Calculated properties

According to DFT-r2SCAN, GaMg2Ba2 in #15 has a mean Bader charge (Ba) of 0.98 e, a mean Bader charge (Mg) of 0.33 e and a mean Bader charge (Ga) of -2.62 e.

According to DFT-r2SCAN, InCu5Pd6 in #65 has a mean Bader charge (Pd) of -0.32 e, a mean Bader charge (Cu) of 0.23 e and a mean Bader charge (In) of 0.81 e.

At the r²SCAN+rVV10 level, Tl3TeBr7 in Cm shows a mean Bader charge (Tl) of 0.70 e, a mean Bader charge (Te) of 1.43 e and a mean Bader charge (Br) of -0.50 e.

According to DFT-r2SCAN, BaLiCsF4 in #63 has a mean Bader charge (Cs) of 0.89 e, a mean Bader charge (Li) of 0.91 e, a mean Bader charge (Ba) of 1.71 e and a mean Bader charge (F) of -0.88 e.

At the DFT-r2SCAN level, YLa3O6 in #148 shows a mean Bader charge (La) of 2.10 e, a mean Bader charge (Y) of 2.20 e and a mean Bader charge (O) of -1.42 e.

At the DFT-r2SCAN level, Ga8Co4Y in #139 shows a mean Bader charge (Y) of 1.63 e, a mean Bader charge (Co) of -0.34 e and a mean Bader charge (Ga) of -0.03 e.

At the DFT-r2SCAN level, Ga2Au3Cu3 in #155 shows a mean Bader charge (Cu) of 0.19 e, a mean Bader charge (Au) of -0.57 e and a mean Bader charge (Ga) of 0.56 e.

At the DFT-r2SCAN level, Y2Co3NiAs4 in P-4m2 shows a mean Bader charge (Y) of 1.74 e, a mean Bader charge (Co) of -0.18 e, a mean Bader charge (Ni) of -0.16 e and a mean Bader charge (As) of -0.70 e.

According to DFT-r2SCAN, Sn2In6Sr in #164 has a mean Bader charge (Sr) of 1.36 e, a mean Bader charge (In) of -0.05 e and a mean Bader charge (Sn) of -0.53 e.

At the DFT-r2SCAN level, RbSeF6 in #166 shows a mean Bader charge (Rb) of 0.94 e, a mean Bader charge (Se) of 2.78 e and a mean Bader charge (F) of -0.62 e.

At the DFT-r2SCAN level, Ca2C2At in #15 shows a mean Bader charge (Ca) of 1.45 e, a mean Bader charge (C) of -1.03 e and a mean Bader charge (At) of -0.84 e.

At the DFT-r2SCAN level, InIr3Te5 in P2/m shows a mean Bader charge (In) of 0.70 e, a mean Bader charge (Ir) of -0.55 e and a mean Bader charge (Te) of 0.19 e.

At the DFT-r2SCAN level, Rh2ThGe2 in #139 shows a mean Bader charge (Th) of 1.84 e, a mean Bader charge (Rh) of -0.68 e and a mean Bader charge (Ge) of -0.24 e.

According to DFT-r2SCAN, SnPd4Sb3 in #44 has a mean Bader charge (Pd) of -0.46 e, a mean Bader charge (Sn) of 0.67 e and a mean Bader charge (Sb) of 0.39 e.

According to DFT-r2SCAN, MoTaCe2N6 in #14 has a mean Bader charge (Ce) of 2.09 e, a mean Bader charge (Ta) of 2.57 e, a mean Bader charge (Mo) of 2.29 e and a mean Bader charge (N) of -1.51 e.

At the r²SCAN+U level, Fe4ZnCu3O12 in #204 shows a mean Bader charge (Cu) of 1.29 e, a mean Bader charge (Zn) of 1.38 e, a mean Bader charge (Fe) of 1.97 e and a mean Bader charge (O) of -1.09 e.